[GGA-PBEsol] tetragonal NbTa₈ in I4/mmm, #139: conventional cell volume = 318.4 Å³, number of atoms in the cell = 18
[HSEsol] orthorhombic Ir₆Al₅Si in Cmmm, #65: cell volume V = 313.3 Å³, number of formula units Z = 2
[r²SCAN] tetragonal Tl₂PbP₄O₁₂ in I4̄, #82: unit cell volume = 594.7 Å³, number of atoms in the cell = 38
[LDA] tetragonal Mg₃TiAg₄ in P4/mmm, #123: volume of the unit cell (8 atoms) = 134.4 Å³